Simulation summary

formula	space group	method	result
tetragonal La-1111	-	r²SCAN and PBEsol+U	ε∞ 20.2; vibrational part of the static dielectric constant 10.7; optical refractive index 4.49; n_max − n_min 2.283; normal-incidence reflectance below the band gap 0.404; high-frequency polarizability α∞ 15.1 Å³ per formula unit
Sr2Al6O11	Pnnm	HSE06	ε∞ 2.83; optical refractive index 1.68; n_max − n_min 0.007; normal-incidence reflectance below the band gap 0.065; high-frequency polarizability α∞ 20.3 Å³ per formula unit
Cu3Fe4V6O24	P1	HSE06	ε∞ 4.64; optical refractive index 2.15; n_max − n_min 0.115; normal-incidence reflectance below the band gap 0.134; high-frequency polarizability α∞ 60.1 Å³ per formula unit
SnNbMoO6	P42nm	r²SCAN+U and HSE06	ε∞ 5.45; vibrational part of the static dielectric constant 13.9; optical refractive index 2.34; n_max − n_min 0.162; normal-incidence reflectance below the band gap 0.160; high-frequency polarizability α∞ 15.5 Å³ per formula unit